| Formula | Space group | Functional | Remark | Pugh ratio (K/G) | Longitudinal speed of sound [km s⁻¹] | Shear-wave speed c$_s$ [km s⁻¹] | Average sound velocity [km s⁻¹] | T$_D$ [K] | κ$_{ph}$,min [W m-1 K-1] |
|---|---|---|---|---|---|---|---|---|---|
| Zr$_4$RhZn | P4/mmm | DFT (r2SCAN) | metallic, and in good metals electrons carry most of the heat | 2.43 | 5.02 | 2.59 | 2.90 | 319 | 0.78 |